First-principles data

crystal & symmetry & case & method & lowest zone-centre optic mode frequency (negative when imaginary) [cm-1] \\
\hline
rhombohedral BaCu₂Al & R3̄m, no. 166 & +1.5% strain applied along the [0001] axis & PBEsol & 54.18 \\
monoclinic Nb₅Hf & C2/m, no. 12 & -0.5% strain applied along the [100] axis & r2SCAN & 89.18 \\
rhombohedral Ga₅P₂As₂Sb & R3m, no. 160 & external pressure of 3 GPa & r2SCAN & 39.99 \\
monoclinic Ge₂BiGaTe₅ & Cm, no. 8 & lattice parameters set to Ge₂BiSbTe₅ values & MACE-MPA-0 (machine-learned potential) & -106.3 \\